Crystal & Symmetry & Case & Functional & Electronic specific heat coefficient [mJ/(mol K²)] \\
\hline
WRh₂Co & - & (100)-cut slab, thickness ≈ 8 Å, indexed as {0001} in the underlying hexagonal cell, Ir substituted for the outermost Co & PBEsol+DMFT & 14.616 \\
cubic perovskite SrNbO3 & Pm-3m & - & PBEsol+DMFT & 4.130 \\